Calculated properties

| Compound | Symmetry | Theory | Cell volume V [Å³] | Number of formula units Z | Volume per atom [Å³] |
|---|---|---|---|---|---|
| LaIr<sub>2</sub> | Fd-3m | mBEEF | 439.7 | 8 | 18.32 |